First-principles data

With r2SCAN meta-GGA, we obtain for Ga1 O3 Sc1 in C2/c an orientationally averaged static dielectric constant ε(0) of 12.3, a mean polar optical phonon energy of 78 meV and an average phonon energy ⟨ħω⟩ of 48 meV.